Calculated properties

formula	space group	functional	result
PtNi3GeSi3	Pm, no. 6	DFT-PBEsol	cell volume V 103.7 Å³; number of atoms in the cell 8
Mg2Sn2Se3Te	Cm, no. 8	PET-OMat-S (machine-learned potential)	conventional cell volume 418.6 Å³; number of formula units Z 2
Sn3SiC4	P3m1	DFT-PBEsol	unit-cell volume 115.1 Å³; number of formula units Z 1; volume per atom 14.39 Å³
Nb2BS2	R-3m, no. 166	r2SCAN+rVV10	cell volume (hexagonal axes) 245.4 Å³; number of atoms in the cell 15; volume per atom 16.36 Å³